First-principles data

1. Mg2Rh5BeB2 [P4/mbm], electrons: r²SCAN + SOC (remark: The undoped crystal's own electrons and holes change the coefficient by 10 μV/K or more up to 10²¹ per cm³ at 300 K, up to 10²¹ at 600 K and up to 10²¹ at 900 K, and the second set's often at heavier doping and lower temperature too. Those values, of which some even have their sign reversed, hang on the overlap, and on giving electrons and holes the same relaxation time. r2SCAN can close a real gap) thermoelectric power (TEP) at 900 K with doping of 1e+18 per cubic centimetre 7 μV/K, thermoelectric power (TEP) at 900 K with doping of 1e+19 per cubic centimetre 7 μV/K, thermoelectric power (TEP) at 900 K with doping of 1e+20 per cubic centimetre 7 μV/K, thermoelectric power (TEP) at 900 K with doping of 1e+21 per cubic centimetre 8 μV/K